First-principles data

compound & symmetry & system & lab value & functional & remark & result \\
\hline
Co₂Ir₄MoTa & Pm, no. 6 & superlattice period 1 + 1 & - & PET-OMat-S (machine-learned potential) & - & elastic Debye temperature 411.5 K \\
CaLi₄P₂ & R3̄m, no. 166 & - & - & hybrid DFT (HSE06) & - & theoretical least direct gap 2.79 eV; theoretical band gap with spin-orbit coupling 1.72 eV \\
LiZrIrSi & F-43m & - & - & hybrid DFT (HSE06) & - & elastic constant C44 108.4 GPa; Poisson's ratio (Hill average) 0.289; longitudinal speed of sound in a polycrystal 5.686 km/s; transverse speed of sound in a polycrystal 3.097 km/s; elastic Debye temperature 420.6 K \\
α-quartz SiO₂ & - & As replacing Si paired with an interstitial F atom & - & DFT (r2SCAN) & the host may rearrange around As_Si–F_i(-2); F_i can rearrange into a lower defect & binding energy (positive if they attract) (As_Si(-1) + F_i(-1) → As_Si–F_i(-2)) -0.47 eV \\
Mg₂CaH₆ & P4/mmm, no. 123 & (110) in-plane biaxial strain of +1.6% & - & DFT (r2SCAN) & - & static dielectric constant 13.4 \\
YPt₃(110)/PtAl(110) & - & - & - & r2SCAN+rVV10 & - & work of separation 4.19 J/m²; shortest distance across 2.46 Å; contact potential 0.28 eV \\
monoclinic HfO₂ & - & In replacing Hf paired with La replacing Hf & - & DFT (r2SCAN) & - & lowest energy found relative to the nearest pair (charge -2, 4.54 Å apart) 0.01 eV \\
ZrLi₂Cs₂Te₄ & C222, no. 21 & - & - & hybrid DFT (HSE06) & - & theoretical least direct gap 2.47 eV; theoretical band gap with spin-orbit coupling 2.34 eV; theoretical least direct gap with spin-orbit coupling 2.43 eV \\
HgCPN & P2₁/m, no. 11 & - & - & DFT (LDA) & - & volume 18.1 Å³ per atom \\
Hg3STe2 & P63mc & - & - & PBE0-1/3 & - & theoretical band gap 0.60 eV \\
BeZnSe₂ & Pna2₁, no. 33 & at T = 300 K & - & DFT (r2SCAN) & - & lattice thermal conductivity within one 100 nm grain (a) 5.7 W/(m K); lattice thermal conductivity within one 100 nm grain (b) 6.1 W/(m K); lattice thermal conductivity within one 100 nm grain (c) 6.4 W/(m K) \\
rutile MnF₂ & P4₂/mnm, no. 136 & - & bulk modulus 88.8 GPa (rutile, 300 K, adiabatic, Hill average of single-crystal constants, pulse ultrasonic) & r2SCAN+rVV10 & - & bulk modulus 98 GPa \\